DFT results

Cd2MgS2Se (#44) by PET-MAD-S 1.6 (machine-learned potential) -> conventional cell volume 306.2 Å³, number of formula units Z 2
alpha-Sn (Fd-3m) by DFT (r2SCAN) -> volume of the conventional unit cell 283.3 Å³, number of atoms in the cell 8
GaPTe2Se2 (#1) by DFT (PBEsol) -> cell volume V (6 atoms) 169.2 Å³
TiGe2O6 (#21) by MACE-MPA-0 (machine-learned potential) -> unit cell volume (18 atoms) 324.7 Å³
Ba2ScInO5 (#46) by DFT (LDA) -> unit-cell volume 564.8 Å³, number of atoms in the cell 36
LaCeN2 (#166) by DFT (r2SCAN) -> cell volume (hexagonal axes) 208.1 Å³, number of formula units Z 3
HfV3C4 (#221) by GFN1-xTB (tight binding) -> volume of the conventional unit cell 76.78 Å³, number of atoms in the cell 8
Cs2NbVBr6 (P-3m1) by r2SCAN+U -> volume of the unit cell 328.0 Å³, number of atoms in the cell 10
V3CrRh20 (Fmm2) by hybrid DFT (HSE06) -> unit cell volume (Z = 4) 1271 Å³
ordered Rh5Zn0.5Cd0.5 (#139) by hybrid DFT (HSE06) -> volume of the conventional unit cell (24 atoms) 335.3 Å³, volume per atom 13.97 Å³
Ag2CuIn2 (#107) by hybrid DFT (HSE06) -> unit-cell volume (Z = 2) 191.9 Å³, volume per atom 19.19 Å³
vacancy-ordered double perovskite Rb2SnBr6 by SevenNet-0 (machine-learned potential) -> volume of the conventional unit cell 1322 Å³, number of atoms in the cell 36
Pd2Al (Pnma) by AM05 -> unit cell volume (12 atoms) 169.1 Å³
Ca2Be3O5 (P-421m) by DFT (r2SCAN) -> cell volume V 223.2 Å³, number of formula units Z 2
ScAlGe (Cmcm) by DFT (r2SCAN) -> cell volume V (Z = 4) 214.4 Å³, volume per atom 17.87 Å³
YZnCuSi2 (#119) by hybrid DFT (HSE06) -> conventional cell volume 164.9 Å³, number of formula units Z 2